γ-GaSe
functional: rev-vdW-DF2
conventional cell volume (hexagonal axes): 298.8 Å³
number of formula units Z: 6

cubic PbOSe (P2_13)
functional: optB88-vdW
conventional cell volume: 243.6 Å³
number of formula units Z: 4
volume per atom: 20.30 Å³

Mo2S3Se (P3m1)
functional: DFT (LDA)
conventional cell volume: 103.2 Å³
number of formula units Z: 1

SrSeO4 (P21/c)
functional: DFT-PBEsol
conventional cell volume: 346.5 Å³
number of formula units Z: 4

2H-SiC (P63mc)
functional: GFN1-xTB (tight binding)
conventional cell volume (4 atoms): 45.27 Å³

orthorhombic TaSi3CGe3 (Pmm2)
functional: DFT-PBEsol
conventional cell volume: 124.5 Å³
number of formula units Z: 1

cubic Pd3Ni (Pm-3m)
functional: DFT-r2SCAN
conventional cell volume: 56.00 Å³
number of formula units Z: 1
volume per atom: 14.00 Å³

La2Ni3ZnP4 (P-4m2)
functional: DFT-r2SCAN
conventional cell volume (Z = 1): 160.1 Å³

Ti3NbPd2 (P4/mmm)
functional: DFT-r2SCAN
conventional cell volume: 96.90 Å³
number of atoms in the cell: 6
volume per atom: 16.15 Å³

Ti8Ir (I4/mmm)
functional: GFN1-xTB (tight binding)
conventional cell volume: 307.1 Å³
number of atoms in the cell: 18

tetragonal LiCsSe (P4/nmm)
functional: DFT (LDA)
conventional cell volume: 160.1 Å³
number of formula units Z: 2
volume per atom: 26.69 Å³

monoclinic SnCdAg2TeS2Se (Cm)
functional: DFT-r2SCAN
conventional cell volume: 440.1 Å³
number of formula units Z: 2
volume per atom: 27.50 Å³